DFT results

Crystal	Symmetry	System	Functional	Remark	Result
zirconium dodecaboride (100) on GST124 (0001)	-	-	r2SCAN+rVV10	this method failed a lab check: work of separation	work of interfacial separation 0.78 J m-2
KGaTe₂	No. 15	-	r2SCAN+rVV10 shifted to the HSE06 gap	-	RI (λ = 589 nm, ⊥ ab plane) 2.59; index of refraction along a at a wavelength of 589 nm 2.78; n_b(589 nm) 2.78
La₆MoO₁₂	No. 148	at 300 K	DFT (r2SCAN)	-	single-grain lattice thermal conductivity κ_l (a axis, 100 nm grain) 2.1 W/(m·K); intragrain lattice thermal conductivity along b for a grain size of 100 nm 2.1 W/(m·K); lattice thermal conductivity κ_L of an individual 100 nm crystallite along the c axis 2.5 W/(m·K)
Mg₂ZnIn₂	No. 38	-	DFT (r2SCAN)	-	ω_p 8.60 eV; √⟨v_F²⟩ 12.7 ×10⁵ m/s; bulk resistivity × electron mean free path 8.91 ×10⁻¹⁶ Ω m²; min. plasma freq. 7.77 eV; maximum plasma frequency 9.22 eV; resistivity × MFP along the best axis 7.98 ×10⁻¹⁶ Ω m²
YRuF₆	No. 12	-	hybrid DFT (HSE06)	-	magnitude of the largest Ru magnetic moment within atomic spheres 0.65 Bohr magnetons
chalcopyrite Ga₀.₅Al₀.₅As	-	electron carriers	r2SCAN + SOC	-	(S²σ/τ)_max at room temperature subject to abs(S) ≥ 100 μV/K 21 ×10¹⁰ W/(m K² s)
SrSnCl₄	No. 119	-	hybrid DFT (HSE06)	-	theoretical band gap 2.72 eV
SrMg4Sn2	P42/mnm	-	DFT (r2SCAN)	-	worst-axis ρ_0λ 32.1 ×10⁻¹⁶ Ω m²
ZnPdF₆	No. 148	at 300 K	DFT (r2SCAN)	-	single-grain lattice thermal conductivity κ_l (a axis, 100 nm grain) 4.6 W/(m·K); intragrain lattice thermal conductivity along b for a grain size of 100 nm 4.6 W/(m·K); lattice thermal conductivity κ_L of an individual 100 nm crystallite along the c axis 6.5 W/(m·K)
KScSiS₄	No. 12	-	HSEsol	-	theoretical band gap 3.01 eV
TeP₂O₆ClF	No. 143	-	SevenNet-0+D3(BJ) (machine-learned potential)	doubtful: the cell and its end members may not have kept one structure	energy relative to the composition-weighted average of TeP₂O₆F₂ and TeP₂O₆Cl₂ in their P3̄ forms 0.545 meV/atom
SmCuAl	P-62m	-	DFT (r2SCAN)	-	EFG V_zz (Al) 0.68 ×10²¹ V/m²; (V_xx − V_yy)/V_zz at the Al site 0.20; magnitude of the Al quadrupole coupling constant 2.42 MHz; max. NQR freq. (Al) 0.720 MHz